Cu2Pd3Pt3 (space group Pmmm) by r²SCAN => CIELAB lightness 87, colour parameter a* 1, color parameter b* 2, CIELAB chroma 2
Ti3Pd2Pt3 (space group Immm) by r²SCAN => CIELAB lightness 77, colour parameter a* 0.00, color parameter b* -1, CIELAB chroma 1
Ir2Y2Zn (space group C2/c) by r²SCAN => CIELAB lightness 75, colour parameter a* 1, color parameter b* 1, CIELAB chroma 1
La2Pt4Al3 (space group Cmce) by r²SCAN => CIELAB lightness 76, colour parameter a* 3, color parameter b* 4, CIELAB chroma 5
Ir2AgGa2 (space group P4/mbm) by r²SCAN => CIELAB lightness 77, colour parameter a* -5, color parameter b* 8, CIELAB chroma 10
PuSn3 (space group Pm-3m) by r²SCAN => CIELAB lightness 87, colour parameter a* -1, color parameter b* 5, CIELAB chroma 5
GaHf2Pd (space group Amm2) by r²SCAN => CIELAB lightness 77, colour parameter a* -1, color parameter b* 9, CIELAB chroma 9
CuLa6Se5 (space group C2/m) by r2SCAN+rVV10 => CIELAB lightness 53, colour parameter a* 32, color parameter b* 0.00, CIELAB chroma 32
Fe4HfTa (space group F-43m) by r²SCAN => CIELAB lightness 82, colour parameter a* 0.00, color parameter b* 2, CIELAB chroma 2
AuBa2Ir (space group P2_1/m) by r²SCAN => CIELAB lightness 70, colour parameter a* 0.00, color parameter b* -2, CIELAB chroma 2
IrLa2Ru3 (space group R-3m) by r²SCAN => CIELAB lightness 84, colour parameter a* 2, color parameter b* 7, CIELAB chroma 7
Nb4Zn5 (space group I4/mmm) by r²SCAN => CIELAB lightness 76, colour parameter a* 0.00, color parameter b* 1, CIELAB chroma 1
NdPdSn (space group Pnma) by r²SCAN => CIELAB lightness 71, colour parameter a* 1, color parameter b* 3, CIELAB chroma 4
BiCaSn2 (space group P4/mmm) by r2SCAN+rVV10 => CIELAB lightness 91, colour parameter a* -1, color parameter b* 4, CIELAB chroma 4
Hf6C2N3 (space group P-31m) by r²SCAN => CIELAB lightness 72, colour parameter a* 0.00, color parameter b* 5, CIELAB chroma 5
GeIrSn2Sr (space group I4mm) by r²SCAN => CIELAB lightness 77, colour parameter a* 4, color parameter b* -1, CIELAB chroma 4
AgPdSe2 (space group R-3m) by r²SCAN => CIELAB lightness 89, colour parameter a* -3, color parameter b* 8, CIELAB chroma 8
In4Mg2SrZn (space group R-3m) by r²SCAN => CIELAB lightness 90, colour parameter a* -1, color parameter b* 0.00, CIELAB chroma 1
Cu4La3Zn2 (space group C2/m) by r²SCAN => CIELAB lightness 85, colour parameter a* 2, color parameter b* 20, CIELAB chroma 20
CaIrP2Ru (space group P3_221) by r²SCAN => CIELAB lightness 74, colour parameter a* -2, color parameter b* -1, CIELAB chroma 3
Ni8Si (space group I4/mmm) by r²SCAN => CIELAB lightness 85, colour parameter a* -1, color parameter b* 3, CIELAB chroma 3
Er2NiSn6 (space group Cmmm) by r²SCAN => CIELAB lightness 81, colour parameter a* 2, color parameter b* 3, CIELAB chroma 4
NTaTi (space group P4/mmm) by r²SCAN => CIELAB lightness 76, colour parameter a* 2, color parameter b* -4, CIELAB chroma 4
Ba2In3Mg4Sn (space group P-4m2) by r²SCAN => CIELAB lightness 76, colour parameter a* 0.00, color parameter b* -4, CIELAB chroma 4